formula, symmetry, functional, result
Be1 Cd3 Se1 Te3, "R3m, no. 160", GGA-PBEsol, unit cell volume (hexagonal axes) 700.2 Å³; number of atoms in the cell 24
Be1 Cd5 Se4 Te2, "P3m1, no. 156", GGA-PBEsol, unit cell volume 339.5 Å³; number of formula units Z 1
Ag1 O1 Se1 Y1, "P4/nmm, no. 129", r²SCAN, cell volume (Z = 2) 146.3 Å³
Br1 C1 N1, "R3m, no. 160", PET-MAD-S 1.6+D3(BJ) (machine-learned potential), "unit cell volume (hexagonal axes, 9 atoms) 196.4 Å³; volume per atom 21.82 Å³"